First-principles data

Q: What does r2SCAN+rVV10 give for NaLiBe2N2 (space group P2/c, #13)?
A: The cell volume V is 152.8 Å³ and the number of atoms in the cell is 12.

Task: estimate the r2SCAN+rVV10 result for CuCdAlTe3 (space group Cm, #8).
Answer: unit cell volume 352.2 Å³ and number of formula units Z 2

Q: What does r2SCAN+U give for FePtInO5 (space group P-1, #2)?
A: The unit cell volume (Z = 4) is 399.7 Å³.

Q: What does PET-OMat-S (machine-learned potential) give for samarium oxyfluoride (SmOF) (space group Pnma, #62)?
A: The unit cell volume is 163.2 Å³ and the number of formula units Z is 4.

Task: estimate the r2SCANh result for indium tantalate (InTaO4) (space group I41md, #109).
Answer: unit cell volume 293.0 Å³ and number of formula units Z 4

Q: What does PBE give for wurtzite gallium phosphide (space group P63mc, #186)?
A: The volume of the unit cell (4 atoms) is 83.41 Å³.

Task: estimate the optB88-vdW result for ZrSSe (space group P3m1, #156).
Answer: volume of the unit cell 72.70 Å³, number of atoms in the cell 3 and volume per atom 24.23 Å³

Task: estimate the PET-OMAD-S+D3(BJ) (machine-learned potential) result for HfGeSiN4 (space group Cm, #8).
Answer: conventional cell volume (Z = 4) 292.1 Å³

Task: estimate the r2SCAN result for Lu2YPt2 (space group P4/mbm).
Answer: unit cell volume (Z = 2) 225.8 Å³

Task: estimate the GFN1-xTB (tight binding) result for Co2NiPtSi8 (space group P2/m, #10).
Answer: unit cell volume (12 atoms) 178.5 Å³ and volume per atom 14.88 Å³

Q: What does r2SCAN give for Ta3WRu (space group Cmcm)?
A: The unit cell volume is 331.6 Å³ and the number of formula units Z is 4.

Task: estimate the PBEsol result for TiOs2Si (space group Fm-3m, #225).
Answer: unit cell volume (Z = 4) 214.1 Å³ and volume per atom 13.38 Å³